{"compound": "FeCoPdNi", "space_group": "R3m, No. 160", "method": "r2SCAN", "remark": "another spin order may be lower", "total magnetic moment [μB per formula unit]": 6.04}
{"compound": "InGa4N5", "space_group": "Cmc2_1, No. 36", "method": "HSE06", "total magnetic moment [μB per formula unit]": 0.00}
{"compound": "sodium hexachlorozirconate(IV)", "space_group": "R-3, No. 148", "method": "HSE06+D3", "total magnetic moment [μB per formula unit]": 0.00}
{"compound": "L12 CrNi3", "method": "HSE06", "remark": "doubtful: the run may have ended in a false, metastable or unconverged electronic or spin state", "total magnetic moment [μB per formula unit]": 5.07}
{"compound": "CuNi14CoTh16N32", "space_group": "I4, No. 79", "method": "r2SCAN", "remark": "the magnetic order is undecided", "total magnetic moment [μB per formula unit]": 2.59}
{"compound": "Al2O2BrCl", "space_group": "Pmm2", "method": "r2SCAN", "total magnetic moment [μB per formula unit]": 0.00}
{"compound": "CoGa2Al6", "space_group": "P-62m, No. 189", "method": "r2SCAN", "total magnetic moment [μB per formula unit]": 0.00}
{"compound": "FeNi2TeO6", "space_group": "R3, No. 146", "method": "PBE", "remark": "another spin order may be lower", "total magnetic moment [μB per formula unit]": 4.05}
{"compound": "ScBi2FeO6", "space_group": "R3, No. 146", "method": "PBEsol", "remark": "not the ground state", "total magnetic moment [μB per formula unit]": 5.0}
{"compound": "CoNi3Ge2", "space_group": "P-1, No. 2", "method": "r2SCAN", "total magnetic moment [μB per formula unit]": 0.00}
{"compound": "TlSn2Se2Cl", "space_group": "Pmn2_1, No. 31", "method": "optB86b-vdW", "total magnetic moment [μB per formula unit]": 0.00}
{"compound": "MnAl", "space_group": "Pm-3m", "method": "LDA", "remark": "another spin order may be lower", "total magnetic moment [μB per formula unit]": 1.79}
{"compound": "YNi3Si2", "space_group": "Imma, No. 74", "method": "r2SCAN", "total magnetic moment [μB per formula unit]": 0.00}
{"compound": "ZrTaOsIr", "space_group": "Cmcm", "method": "PBE", "total magnetic moment [μB per formula unit]": 0.00}
{"compound": "monoclinic Sr2ScSbO6", "method": "HSE06", "total magnetic moment [μB per formula unit]": 0.00}
{"compound": "Cu6SiO8", "space_group": "F-43m, No. 216", "method": "PBEsol+SOC", "remark": "another spin order may be lower", "total magnetic moment [μB per formula unit]": 5.07}